Calculated properties

When SrAl2Te4 (space group I422) is calculated with PET-OMAD-S (machine-learned potential), the entropy at 298.15 K is 290.15 J/(mol K).
We ran PBEsol+DMFT on a (10-11) slab of IrCo (space group R-3m) (d_slab = 6.8 Å) and found that its electronic specific heat coefficient is 24.08 mJ/(mol K²).
We ran PBEsol+DMFT on Nb4Mn6SiGe (space group P-3m1) and found that its electronic specific heat coefficient is 144.6 mJ/(mol K²).
We ran r²SCAN on Ni5CuAl2 (space group I4/mmm) and found that its hull distance is 7 meV per atom, its cohesive energy Ec is 4.69 eV/atom, its electronic density of states at the Fermi level N(EF) is 0.49 per eV per atom, its unrenormalised electronic heat capacity coefficient is 9.36 mJ/(mol K²) and its ρ_calc is 7.70 g/cm3.
When ZrCoAs (space group F-43m) is calculated with r²SCAN, the S_vib at 50 K is 3.9 J/(mol K), the S_vib at 100 K is 21.0 J/(mol K), the S_vib at 200 K is 57.0 J/(mol K), the S_vib at 298 K is 83.4 J/(mol K), the S_vib at 600 K is 133.5 J/(mol K) and the S_vib at 1000 K is 171.3 J/(mol K).
When Ti4VGa5 (space group P4/mmm) is calculated with r²SCAN, the hull distance is 12 meV per atom, the cohesive energy Ec is 4.24 eV/atom, the electronic density of states at the Fermi level N(EF) is 0.53 per eV per atom, the unrenormalised electronic heat capacity coefficient is 12.5 mJ/(mol K²) and the ρ_calc is 6.45 g/cm3.
We ran PBEsol+DMFT on LuTi2Mn3 (space group P4/mmm) and found that its electronic specific heat coefficient is 47.022 mJ/(mol K²).
We ran PBEsol+DMFT on ZrMoIr6 (space group P4/mmm) and found that its electronic specific heat coefficient is 7.672 mJ/(mol K²).
We ran r²SCAN on NiC2N4H2 (space group Pnnm) and found that its isochoric heat capacity CV at T = 50 K is 14.4 J/(mol K), its isochoric heat capacity CV at T = 100 K is 49.5 J/(mol K), its isochoric heat capacity CV at T = 200 K is 98.1 J/(mol K), its isochoric heat capacity CV at T = 298 K is 126.0 J/(mol K), its isochoric heat capacity CV at T = 600 K is 166.5 J/(mol K) and its isochoric heat capacity CV at T = 1000 K is 189.9 J/(mol K).
We ran r2SCAN+rVV10, harmonic, at constant volume on HfTa2Te6 (space group C2/m) and found that its molar heat capacity at constant volume at 298 K (harmonic, r²SCAN) is 217.8 J/(mol K).
We ran r²SCAN on HfNb2Fe (space group Cmcm) and found that its hull distance is 149 meV per atom, its cohesive energy Ec is 5.92 eV/atom, its electronic density of states at the Fermi level N(EF) is 0.91 per eV per atom, its unrenormalised electronic heat capacity coefficient is 8.56 mJ/(mol K²), its ρ_calc is 10.06 g/cm3 and its E_form (SOC) is 0.049 eV/atom.
When Y16Mg3Pd4Al (space group R3m) is calculated with r²SCAN, the hull distance is 0.0 meV per atom, the cohesive energy Ec is 4.20 eV/atom, the electronic density of states at the Fermi level N(EF) is 0.92 per eV per atom, the unrenormalised electronic heat capacity coefficient is 52.3 mJ/(mol K²) and the ρ_calc is 4.90 g/cm3.